Cd6NSi2 in No. 225 by r²SCAN → conventional cell volume 695.8 Å³, number of atoms in the cell 36
AsGa3NP in No. 156 by PET-MAD-S 1.6 (machine-learned potential) → conventional cell volume 107.7 Å³, number of atoms in the cell 6, volume per atom 17.95 Å³